Simulation summary

With DFT (r2SCAN), we obtain for TmYO3 (C2) a clamped-ion permittivity ε<sub>∞</sub> computed with the r2SCAN functional of 3.74.

Calculations on Y3Cu3Sb4 (I-43d) with DFT (r2SCAN) yield a clamped-ion permittivity ε<sub>∞</sub> computed with the r2SCAN functional of 22.57.

Calculations on trigonal CsTh<sub>2</sub>As<sub>3</sub> (cesium thorium arsenide) (P-3m1) with DFT (r2SCAN) yield a clamped-ion permittivity ε<sub>∞</sub> computed with the r2SCAN functional of 9.95.

With DFT (r2SCAN), we obtain for monoclinic Ag<sub>2</sub>MgS<sub>4</sub>Si (Pc) a clamped-ion permittivity ε<sub>∞</sub> computed with the r2SCAN functional of 5.22.

Calculations on Cu2GaBS4 (I-4) with DFT (r2SCAN) yield a clamped-ion permittivity ε<sub>∞</sub> computed with the r2SCAN functional of 7.53.

With DFT (r2SCAN), we obtain for Ga2SbAs (I-42d) a clamped-ion permittivity ε<sub>∞</sub> computed with the r2SCAN functional of 13.50.

With DFT (r2SCAN), we obtain for orthorhombic Pb<sub>15</sub>TiO<sub>17</sub> (lead titanium oxide) (Pmm2) a clamped-ion permittivity ε<sub>∞</sub> computed with the r2SCAN functional of 6.09.

With DFT (r2SCAN), we obtain for cubic lithium cobalt dioxide (Fd-3m) a clamped-ion permittivity ε<sub>∞</sub> computed with the r2SCAN functional of 6.08.